First-principles data

Sc2Co3Si in P63/mmc was studied in PET-OMat-S (machine-learned potential), where its cell volume V equals 163.5 Å³ and its number of atoms in the cell equals 12.
Within PBE, RuCoPtSi$_6$ in Imm2 is found to have a cell volume V of 264.6 Å³ and a number of atoms in the cell of 18.
Within PBEsol, HfZrTiSe$_6$ in P3m1 is found to have a cell volume V (9 atoms) of 183.8 Å³ and a volume per atom of 20.42 Å³.
Ba$_3$B$_2$Hf$_3$O$_{12}$ in P$\bar{6}$2m was studied in SevenNet-0 (machine-learned potential), where its unit cell volume equals 291.1 Å³, its number of formula units Z equals 1 and its volume per atom equals 14.55 Å³.